Calculated properties

MnAlB (Cmcm) by r2SCAN => magnetic moment 0.0 μB/atom
Cd2Ge2As3P(110) surface (C2), outermost layer half a layer of As, subsurface Cd, from the bulk band edges by HSE06 => surface ionization energy 4.6 eV
Sc4Bi3Te (Cmmm) by r2SCAN => plasma energy 3.2 eV, root mean square Fermi speed 0.57 ×10⁶ m/s, states of both spins at Fermi level 0.33 per eV per atom, electron phonon coupling lambda 0.18, transport electron phonon coupling 0.23, phonon energy below which half of the transport coupling lies 20 meV
KSb(PO4)2 (R-3), holes by HSE06 with spin–orbit coupling => highest power factor over relaxation time (300 K) 17 ×10¹⁰ W/(m K² s), highest power factor over relaxation time (600 K) 23 ×10¹⁰ W/(m K² s), highest power factor over relaxation time (900 K) 21 ×10¹⁰ W/(m K² s)